When Al3S14Y6 in No. 143 is calculated with r²SCAN, the mass density is 3.62 g/cm³. When Zr0.56Ni0.36Mo0.08 amorphous alloy is calculated with r²SCAN (remark: a learned potential made the glass), the ρ is 7.442 g/cm³, the mean coordination number is 12.27, the average bond length is 2.948 Å and the ΔE_form is -0.183 eV/atom. When Ti4N in Cmmm is calculated with r²SCAN+rVV10, the mass density is 4.71 g/cm³, the decomposition energy (negative if stable) is 35 meV per atom, the cohesive energy per atom is 5.76 eV/atom and the D(EF) is 0.51 per eV per atom. As measured, NaS2Sb (β, NaCl type, high-temperature modification, Fm-3m) has a density of 3.54 g/cm³ (directly measured, not X-ray density). We ran r²SCAN on NaS2Sb in No. 166 and found that its mass density is 3.80 g/cm³, its decomposition energy (negative if stable) is 64 meV per atom and its cohesive energy per atom is 3.13 eV/atom. We ran r²SCAN+U on Cr2F9O3ScW2 in No. 155 and found that its mass density is 5.43 g/cm³ and its decomposition energy (negative if stable) is 225 meV per atom.